First-principles data

Calculations on hexagonal YAu2Al3 (space group P6/mmm) with r2SCAN meta-GGA yield a reflectance dip wavelength of 550 nm and a reflectance at the dip minimum of 57 %.